At the r2SCAN+SOC level, Ag5In (P-6m2) shows a cell volume of 109.9 Å³ and a number of atoms in the cell of 6. At the r2SCAN level, tetragonal Au3 La2 Sn6 (I4mm) shows a cell volume (Z = 2) of 571.2 Å³ and a volume per atom of 25.97 Å³. According to r2SCAN+D3(BJ)-ATM, rhombohedral N3 Ti2 Zr1 (R32) has a cell volume (hexagonal axes, Z = 6) of 370.7 Å³. At the optB88-vdW level, triclinic LiC2HO2 (P-1) shows a cell volume of 117.8 Å³ and a number of formula units Z of 2. At the PET-OMat-S (machine-learned potential) level, BaGe2O5 (C2/m) shows a cell volume (Z = 6) of 624.9 Å³. At the r2SCAN+rVV10 level, monoclinic F5 Na1 Ti1 (P2_1/c) shows a cell volume of 360.6 Å³ and a number of formula units Z of 4. According to r2SCAN, orthorhombic Ta2 Ti2 Zn1 (Fmmm) has a cell volume (Z = 4) of 338.1 Å³. According to PBEsol, tetragonal Se4 Sn1 Y5 (I4/m) has a cell volume (Z = 2) of 485.6 Å³. At the vdW-DF3-opt1 level, C6H11NO5 (P1) shows a cell volume of 179.4 Å³ and a number of formula units Z of 1. According to r2SCAN, PbBrF (Pnma) has a cell volume of 283.8 Å³ and a number of formula units Z of 4. According to PBEsol, tetragonal Al2 Ga1 In1 N4 (P4/mmm) has a cell volume (8 atoms) of 78.72 Å³. According to PBEsol, C40 TiSi2 has a cell volume of 124.4 Å³, a number of formula units Z of 3 and a volume per atom of 13.82 Å³.